First-principles data

r²SCAN with HSE06 band edges run on monoclinic Cu2HgSiSe3S (#8), point defect N_Se, Wyckoff site 4b, x = 0.13, y = 0.22, z = 0.75, growth conditions minimizing the defect formation energy finished: defect formation energy E^f for a mid-gap Fermi level = 2.99 eV
r²SCAN+rVV10 with HSE06 band edges run on LaYTe3 (Cmcm), N on Te's site, site 4c at 0 0.91 0.25, in the growth that favours it most finished: defect formation energy E^f for a mid-gap Fermi level = 1.34 eV
r²SCAN with HSE06 band edges run on NaErS2 (R-3m), Mg on Er's site, in the growth that favours it most finished: defect formation energy E^f for a mid-gap Fermi level = -0.13 eV
r²SCAN+rVV10 with HSE06 band edges run on cubic magnesium telluride (#216), point defect Va_Mg, under the most favorable growth conditions for the defect finished: defect formation energy E^f for a mid-gap Fermi level = 1.31 eV